Simulation summary

IrPTe (Pbca, orthorhombic), temperature: 300 K / DFT-r2SCAN / median phonon mean free path for heat conduction: 120 nm / v_median of heat-carrying phonons: 2.6 km s⁻¹ / thermal-conductivity-weighted median phonon lifetime: 58 ps